{"formula": "murdochite-type Ni6MnO8", "case": "at 600 kelvin", "xc": "r²SCAN+U", "cubic force at classical thermal amplitudes (% of harmonic)": 21, "percent of heat-carrying phonon scattering due to four-phonon processes": 11, "wave-like tunneling share of κL in percent": 9}